DFT results

r²SCAN run on AgMgVO4 (Pnma) (remark: has imaginary modes) finished: most imaginary phonon frequency = -17 cm-1, highest phonon frequency = 925 cm-1, highest longitudinal phonon frequency at gamma = 925 cm-1
r2SCAN+rVV10 run on CsYbCl3 (#221) (remark: has imaginary modes) finished: most imaginary phonon frequency = -13 cm-1, highest phonon frequency = 287 cm-1, highest longitudinal phonon frequency at gamma = 274 cm-1
r²SCAN run on NaGaH3BP2O10 (#15) (remark: has imaginary modes) finished: most imaginary phonon frequency = -562 cm-1, highest phonon frequency = 3569 cm-1, highest longitudinal phonon frequency at gamma = 3569 cm-1
r²SCAN run on Ti2GeO6 (#72) (remark: has imaginary modes) finished: most imaginary phonon frequency = -45 cm-1, highest phonon frequency = 1034 cm-1, highest longitudinal phonon frequency at gamma = 1033 cm-1